{"compound": "FeRu3Ir4", "space_group": "C2/m", "method": "r2SCAN", "hull distance [meV atom⁻¹]": 74, "atomisation energy per atom [eV atom⁻¹]": 6.52, "D(E_F) [per eV per atom]": 0.88, "bare Sommerfeld coefficient [mJ/(mol K²)]": 16.64, "density [g/cc]": 17.02, "DFT+SOC formation energy [eV atom⁻¹]": -0.023}